Calculated properties

lithium barium cadmium germanide Li2BaCd2Ge2 [No. 166], electrons by r2SCAN + SOC (remark: The undoped crystal's own electrons and holes change the coefficient by 10 μV/K or more up to 10²¹ per cm³ at 300 K, up to 10²¹ at 600 K and up to 10²¹ at 900 K, and the second set's often at heavier doping and lower temperature too. Those values hang on the overlap, and on giving electrons and holes the same relaxation time. r2SCAN can close a real gap. HSE06 gives these bands no gap) -> thermoelectric power at 600 K and a carrier density of 1e+18 cm⁻³ -15 uV/K, thermoelectric power at 600 K and a carrier density of 1e+19 cm⁻³ -15 uV/K, thermoelectric power at 600 K and a carrier density of 1e+20 cm⁻³ -15 uV/K, thermoelectric power at 600 K and a carrier density of 1e+21 cm⁻³ -13 uV/K
InNbO4 [Pnc2], holes by r2SCAN + SOC -> thermoelectric power at 600 K and a carrier density of 1e+18 cm⁻³ 766 uV/K, thermoelectric power at 600 K and a carrier density of 1e+19 cm⁻³ 568 uV/K, thermoelectric power at 600 K and a carrier density of 1e+20 cm⁻³ 370 uV/K, thermoelectric power at 600 K and a carrier density of 1e+21 cm⁻³ 180 uV/K
dysprosium iridium silicide DyIrSi3 [No. 107], holes by r2SCAN + SOC (remark: The undoped crystal's own electrons and holes change the coefficient by 10 μV/K or more up to 10²¹ per cm³ at 300 K, up to 10²¹ at 600 K and up to 10²¹ at 900 K, and the second set's often at heavier doping and lower temperature too. Those values hang on the overlap, and on giving electrons and holes the same relaxation time. In the DFT code and without spin-orbit coupling, HSE06 gives these bands no gap) -> thermoelectric power at 600 K and a carrier density of 1e+18 cm⁻³ 3 uV/K, thermoelectric power at 600 K and a carrier density of 1e+19 cm⁻³ 4 uV/K, thermoelectric power at 600 K and a carrier density of 1e+20 cm⁻³ 4 uV/K, thermoelectric power at 600 K and a carrier density of 1e+21 cm⁻³ 4 uV/K
Al3O3N [No. 166], holes by r2SCAN + SOC -> thermoelectric power at 600 K and a carrier density of 1e+18 cm⁻³ 817 uV/K, thermoelectric power at 600 K and a carrier density of 1e+19 cm⁻³ 619 uV/K, thermoelectric power at 600 K and a carrier density of 1e+20 cm⁻³ 421 uV/K, thermoelectric power at 600 K and a carrier density of 1e+21 cm⁻³ 233 uV/K
calcium gold oxide CaAu2O4 [No. 88], electrons by HSE06 + SOC -> thermoelectric power at 600 K and a carrier density of 1e+18 cm⁻³ -696 uV/K, thermoelectric power at 600 K and a carrier density of 1e+19 cm⁻³ -497 uV/K, thermoelectric power at 600 K and a carrier density of 1e+20 cm⁻³ -301 uV/K, thermoelectric power at 600 K and a carrier density of 1e+21 cm⁻³ -118 uV/K
Sr(HSeO3)2 [No. 2], electrons by r2SCAN + SOC (remark: The electrons are so heavy that they may hop rather than move in bands, which the calculation assumes) -> thermoelectric power at 600 K and a carrier density of 1e+18 cm⁻³ -801 uV/K, thermoelectric power at 600 K and a carrier density of 1e+19 cm⁻³ -603 uV/K, thermoelectric power at 600 K and a carrier density of 1e+20 cm⁻³ -404 uV/K, thermoelectric power at 600 K and a carrier density of 1e+21 cm⁻³ -208 uV/K
barium scandium oxide Ba3Sc4O9 [No. 166], electrons by r2SCAN + SOC -> thermoelectric power at 600 K and a carrier density of 1e+18 cm⁻³ -750 uV/K, thermoelectric power at 600 K and a carrier density of 1e+19 cm⁻³ -551 uV/K, thermoelectric power at 600 K and a carrier density of 1e+20 cm⁻³ -353 uV/K, thermoelectric power at 600 K and a carrier density of 1e+21 cm⁻³ -156 uV/K
barium gold selenide BaAu2Se2 [No. 141], electrons by r2SCAN + SOC -> thermoelectric power at 600 K and a carrier density of 1e+18 cm⁻³ -542 uV/K, thermoelectric power at 600 K and a carrier density of 1e+19 cm⁻³ -345 uV/K, thermoelectric power at 600 K and a carrier density of 1e+20 cm⁻³ -160 uV/K, thermoelectric power at 600 K and a carrier density of 1e+21 cm⁻³ -47 uV/K
spinel CdAl2S4 [Fd-3m], holes by HSE06 + SOC -> thermoelectric power at 600 K and a carrier density of 1e+18 cm⁻³ 755 uV/K, thermoelectric power at 600 K and a carrier density of 1e+19 cm⁻³ 557 uV/K, thermoelectric power at 600 K and a carrier density of 1e+20 cm⁻³ 358 uV/K, thermoelectric power at 600 K and a carrier density of 1e+21 cm⁻³ 162 uV/K
Hg4Te3Se [No. 31], holes by r2SCAN + SOC (remark: The undoped crystal's own electrons and holes change the coefficient by 10 μV/K or more up to 10¹⁹ per cm³ at 300 K, up to 10²⁰ at 600 K and up to 10²⁰ at 900 K, and the second set's often at heavier doping and lower temperature too. Those values, of which some even have their sign reversed, hang on the gap, and on giving electrons and holes the same relaxation time. r2SCAN usually makes a gap too narrow. HSE06 gives these bands no gap) -> thermoelectric power at 600 K and a carrier density of 1e+18 cm⁻³ -65 uV/K, thermoelectric power at 600 K and a carrier density of 1e+19 cm⁻³ -4 uV/K, thermoelectric power at 600 K and a carrier density of 1e+20 cm⁻³ 152 uV/K, thermoelectric power at 600 K and a carrier density of 1e+21 cm⁻³ 49 uV/K
c-Zr3N4 [I-43d], electrons by r2SCAN + SOC (remark: The undoped crystal's own electrons and holes change the coefficient by 10 μV/K or more up to 10¹⁸ per cm³ at 900 K, and the second set's often at heavier doping and lower temperature too. Those values hang on the gap, and on giving electrons and holes the same relaxation time. r2SCAN usually makes a gap too narrow. HSE06 gives these bands a gap of 1.53 eV) -> thermoelectric power at 600 K and a carrier density of 1e+18 cm⁻³ -531 uV/K, thermoelectric power at 600 K and a carrier density of 1e+19 cm⁻³ -335 uV/K, thermoelectric power at 600 K and a carrier density of 1e+20 cm⁻³ -154 uV/K, thermoelectric power at 600 K and a carrier density of 1e+21 cm⁻³ -46 uV/K
Ge2Se3S [No. 8], holes by r2SCAN + SOC -> thermoelectric power at 600 K and a carrier density of 1e+18 cm⁻³ 736 uV/K, thermoelectric power at 600 K and a carrier density of 1e+19 cm⁻³ 538 uV/K, thermoelectric power at 600 K and a carrier density of 1e+20 cm⁻³ 341 uV/K, thermoelectric power at 600 K and a carrier density of 1e+21 cm⁻³ 155 uV/K
BiPtSbO6 [No. 163], electrons by r2SCAN + SOC -> thermoelectric power at 600 K and a carrier density of 1e+18 cm⁻³ -710 uV/K, thermoelectric power at 600 K and a carrier density of 1e+19 cm⁻³ -512 uV/K, thermoelectric power at 600 K and a carrier density of 1e+20 cm⁻³ -316 uV/K, thermoelectric power at 600 K and a carrier density of 1e+21 cm⁻³ -128 uV/K
thallium samarium sulfide TlSmS2 [No. 166], electrons by r2SCAN + SOC -> thermoelectric power at 600 K and a carrier density of 1e+18 cm⁻³ -747 uV/K, thermoelectric power at 600 K and a carrier density of 1e+19 cm⁻³ -549 uV/K, thermoelectric power at 600 K and a carrier density of 1e+20 cm⁻³ -352 uV/K, thermoelectric power at 600 K and a carrier density of 1e+21 cm⁻³ -168 uV/K
Tl2AlF5 [Cmcm], holes by r2SCAN + SOC -> thermoelectric power at 600 K and a carrier density of 1e+18 cm⁻³ 632 uV/K, thermoelectric power at 600 K and a carrier density of 1e+19 cm⁻³ 434 uV/K, thermoelectric power at 600 K and a carrier density of 1e+20 cm⁻³ 244 uV/K, thermoelectric power at 600 K and a carrier density of 1e+21 cm⁻³ 101 uV/K
AgAlS2 [R-3m], electrons by HSE06 + SOC -> thermoelectric power at 600 K and a carrier density of 1e+18 cm⁻³ -590 uV/K, thermoelectric power at 600 K and a carrier density of 1e+19 cm⁻³ -392 uV/K, thermoelectric power at 600 K and a carrier density of 1e+20 cm⁻³ -203 uV/K, thermoelectric power at 600 K and a carrier density of 1e+21 cm⁻³ -68 uV/K